monoclinic TaO(PO4) (space group Cc, no. 9); r2SCAN; cell volume V: 355.9 Å³; number of formula units Z: 4
monoclinic Ca2Co2Ge2C (space group C2/m, no. 12); PBEsol; cell volume V: 224.7 Å³; number of formula units Z: 2
α-NbO2; r2SCAN+D4; volume of the unit cell: 1123 Å³; number of formula units Z: 32
cubic BaSeO4 (space group F-43m, no. 216); PBEsol; unit cell volume: 432.8 Å³; number of formula units Z: 4
orthorhombic TiMo (space group Cmmm, no. 65); LDA; volume of the unit cell: 60.51 Å³; number of formula units Z: 2
BeCdGe2Bi4 (space group I-4); HSE06; unit cell volume: 498.9 Å³; number of atoms in the cell: 16; volume per atom: 31.18 Å³
monoclinic C2H8CdI2N4O2 (space group P2_1/c, no. 14); HSE06+D3; unit cell volume (76 atoms): 1058 Å³
cubic SiGe (space group Fm-3m, no. 225); r2SCAN; unit cell volume: 141.2 Å³; number of formula units Z: 4; volume per atom: 17.65 Å³
tavorite-type Fe(SO4)(OH); r2SCAN+U; conventional cell volume: 341.1 Å³; number of atoms in the cell: 32; volume per atom: 10.66 Å³
Sc2Zn3In (space group Fmmm); r2SCAN; volume of the unit cell (48 atoms): 887.0 Å³
triclinic Be2Al6O11 (space group P-1, no. 2); r2SCAN; conventional cell volume: 315.4 Å³; number of formula units Z: 2
Tl2TeS3 (space group Pnma); r2SCAN; unit cell volume: 691.2 Å³; number of atoms in the cell: 24
rhombohedral Cd2TiSnO6 (space group R3, no. 146); r2SCAN; volume of the conventional unit cell (hexagonal axes, 30 atoms): 376.0 Å³
orthorhombic PtAu5 (space group Cmmm, no. 65); HISS; unit cell volume: 204.8 Å³; number of formula units Z: 2; volume per atom: 17.07 Å³
YNi3B2 (space group P6/mmm); r2SCAN; unit cell volume: 66.18 Å³; number of atoms in the cell: 6
orthorhombic Ni6In2AlSn3 (space group Pmm2, no. 25); r2SCAN; unit cell volume: 197.2 Å³; number of atoms in the cell: 12
tetragonal ordered Mo0.75W0.25GeSi (space group I4mm, no. 107); PBEsol; unit cell volume: 337.5 Å³; number of atoms in the cell: 24
tetragonal La2PbSnO6 (space group I4/m, no. 87); PBE; unit cell volume: 318.8 Å³; number of atoms in the cell: 20
NbReNi2B2 (space group Pmn21); PBE; unit cell volume (12 atoms): 126.7 Å³
rhombohedral AgTaO3 (space group R-3, no. 148); r2SCAN; cell volume (hexagonal axes, Z = 6): 407.7 Å³
Al2PuCmO6 (space group Cm); r2SCAN+U; unit cell volume: 211.6 Å³; number of atoms in the cell: 20; volume per atom: 10.58 Å³
Li3Au (space group Fm-3m); PBE; unit cell volume (Z = 4): 246.7 Å³
PtC6BiTe (space group P3m1); r2SCAN+rVV10; unit cell volume (9 atoms): 146.2 Å³; volume per atom: 16.24 Å³
cubic RbVF3 (space group Pm-3m, no. 221); PBE; unit cell volume: 75.59 Å³; number of formula units Z: 1